DFT results

tetragonal ordered Mg0.2Cd0.8Te (space group I-4m2) / HSE06+SOC / intrinsic conductivity per unit relaxation time (σ/τ) at T = 900 K: 0.00025 ×10¹⁸ per Ω m s
Y4Pd2Cu (space group R-3m) / r2SCAN / Re(ε) at 633 nm: -4.5 / ε2 at 633 nm: 7.7
tetragonal Ag2 Hg1 Se4 Si1 (space group I-42m), V_Si^{0} defect, silicon chemical potential at its upper limit / r²SCAN+rVV10 (remark: ends as another defect, in which one Se atom has moved into the empty site) / ΔM_net: 0.0 Bohr magnetons
orthorhombic Cu1 La1 Mg2 S4 (space group Cmcm), holes / r²SCAN+SOC / Seebeck coefficient S at room temperature and doping concentration 1e+18 cm⁻³: 507 μV/K / Seebeck coefficient S at room temperature and doping concentration 1e+19 cm⁻³: 314 μV/K / Seebeck coefficient S at room temperature and doping concentration 1e+20 cm⁻³: 157 μV/K / Seebeck coefficient S at room temperature and doping concentration 1e+21 cm⁻³: 51 μV/K
triclinic Cr2 Nb1 O24 P6 V3 (space group P1) / r²SCAN+U / 3p-projected electron count per P site in the occupied bands: 1.0 / centre of gravity of the occupied P 3p states with respect to the top of the valence band: -7.45 eV / 2p-projected electron count per O site in the occupied bands: 5.0 / centre of gravity of the occupied O 2p states with respect to the top of the valence band: -5.28 eV
C24H24Cl2N8O4Pt (space group P-1) / r²SCAN+rVV10 / minimum H–Cl interatomic distance: 2.20 angstrom
tetragonal Ag1 Al1 Si1 Te4 (space group I-4), [001] axis strained uniaxially by +2.4% / LAK / E(ε) − E(0): 1.575 meV/atom / axial stress under uniaxial loading (tensile positive): 0.663 GPa
hexagonal Ag1 Au1 S4 Y2 (space group P-6m2) / r2SCAN (remark: signs depend on the cell's orientation) / second-order non-linear optical coefficient d22: 0.41 pm/V
Ba3Tc2O9 (space group R-3m) / r2SCAN / heat of formation: -2.4 eV/atom
chalcopyrite-type CuPN2, -0.8% equibiaxial strain in (100) / HSE06 / calculated minimum direct band gap: 3.727 eV / E(ε) − E(0): 1.506 meV/atom / direction-averaged in-plane stress σip (positive for tension): -2.898 GPa
(010) monoclinic Ba1 Mo2 O16 P4 surface (space group P21/c), terminated by half a plane of O over half a plane of O, MoP, O, O, O, O, P, O, O, Ba, O, O, P, O, O, O, O, MoP, 2 O, 2 O and MoP, from the bulk band edges / r²SCAN+U / surface ionisation energy: 7.7 eV
ScBr3 (space group R-3c) / PBEsol / calculated smallest direct band-gap energy Eg,dir: 2.39 eV [observed: ScBr3 (R-3): optical gap = 3.5 eV (p to d band edge, approximate, optical absorption)]
Ta3B (space group R-3c), (01-12) surface / r2SCAN / electron work function: 3.3 eV
orthorhombic O6 Pt2 Rh1 Zn1 (space group Cmmm) / r2SCAN / ⟨μ_spin(Rh)⟩ including induced moments: 0.38 Bohr magnetons
trigonal Ag2 Ni1 Sn1 (space group P3m1) / r2SCAN / ρ_calc: 9.307 g/cm³ / ⟨dNN⟩: 2.661 angstrom / a-axis lattice constant: 3.089 angstrom / lattice parameter c: 8.487 angstrom / average distance from the Ni site to its 12 nearest neighbors: 2.848 angstrom
SrCaS2 (space group P63/mmc) / r²SCAN+rVV10 / calculated smallest direct band-gap energy Eg,dir: 3.20 eV